First-principles data

r2SCAN meta-GGA predicts that ScY3 (space group Cmcm) has an electron occupation of the 4d subshell per yttrium atom of 2.1, a mean energy of the filled yttrium 4d states measured from the Fermi level of -1.02 eV, an electron occupation of the 3d subshell per scandium atom of 1.7 and a mean energy of the filled scandium 3d states measured from the Fermi level of -0.83 eV.